First-principles data

Se3O4 (Pmmm); PBE+D3(BJ); cell volume V (14 atoms): 247.8 Å³; volume per atom: 17.70 Å³
Ag3OI (No. 221); MACE-MPA-0 (machine-learned potential); cell volume V: 99.13 Å³; number of formula units Z: 1
InCu2Sc3 (No. 123); r²SCAN; cell volume V: 112.5 Å³; number of atoms in the cell: 6; volume per atom: 18.75 Å³
BaNpO3 (Pm-3m); PBEsol; cell volume V: 83.23 Å³; number of atoms in the cell: 5
Mg2PN3 (No. 36); r²SCAN; cell volume V (Z = 4): 258.8 Å³; volume per atom: 10.78 Å³
TiHfC2 (No. 166); PET-OMat-S (machine-learned potential); cell volume V (hexagonal axes): 136.7 Å³; number of atoms in the cell: 12
Al2RhIr (No. 67); r²SCAN; cell volume V (16 atoms): 221.5 Å³; volume per atom: 13.84 Å³
WNbAs2P2 (Cm); r²SCAN; cell volume V: 198.0 Å³; number of atoms in the cell: 12